Calculated properties

formula & space group & functional & cell volume [Å³] & number of atoms in the cell & volume per atom [Å³] \\
\hline
Ba3HfTi2O9 & P-3m1, no. 164 & GGA-PBEsol & 196.4 & 15 & 13.10 \\